According to HSE06, as a correction to r2SCAN+rVV10, the (010) facet of NaLiAc2O2Te2 in Pccm has a surface HSE06 ionisation potential (IP) for the lowest-energy facet of 4.51 eV and an E_vac − EC (HSE06) of 1.32 eV.
At the HSE06, as a correction to r2SCAN+rVV10 level, the (10-1) surface of GaPSe2S2 in C2 shows a surface HSE06 ionisation potential (IP) for the lowest-energy facet of 6.60 eV and an E_vac − EC (HSE06) of 4.08 eV.